{"compound": "ErRh4B4", "space_group": "I41/acd", "method": "DFT (r2SCAN)", "formation energy [eV/atom]": -0.64}
{"compound": "CrB-type ScSi", "space_group": "Cmcm", "system": "no spin", "method": "DFT-PBE", "formation energy [eV/atom]": -0.84}
{"compound": "Sc3AgN", "space_group": "Pm-3m, cubic", "method": "DFT (r2SCAN)", "formation energy [eV/atom]": -1.00}
{"compound": "RbSb(BO3)2", "space_group": "R-3, rhombohedral", "method": "DFT (r2SCAN)", "formation energy [eV/atom]": -2.21}